Calculated properties

r2SCAN gives tetragonal CuNi₁₄W in P4/mmm a net spin moment (with spin-orbit coupling) of 7.10 μB per formula unit.
r²SCAN+rVV10 predicts that C16H16N2O5S in P-1 has a nearest neighbours (H–N) of 1.01 Å, a nearest neighbours (C–H) of 1.08 Å, a nearest neighbours (C–O) of 1.22 Å, a nearest neighbours (C–C) of 1.38 Å and a nearest neighbours (O–S) of 1.44 Å.